First-principles data

crystal & symmetry & case & functional & result \\
\hline
Ba$_{2}$CaBr$_{6}$ & Immm & - & hybrid DFT (HSE06) & calculated minimum direct band gap 5.51 eV \\
B2NAs & P-4m2 & +1.5% uniaxial strain along [110] & DFT-PBEsol & lowest Γ-point phonon frequency excluding acoustic modes (imaginary reported as negative) 303.9 cm⁻¹ \\
Rb$_{2}$ThO$_{3}$ & C2/m & - & DFT (r2SCAN) & electron band mass 0.51 m₀ \\
CaGe & Cmcm & - & DFT (r2SCAN) & crystal density 3.80 g/cm³; energy relative to the most stable decomposition products -55 meV atom⁻¹; cohesive energy 3.74 eV atom⁻¹; D(E$_{F}$) 0.34 per eV per atom \\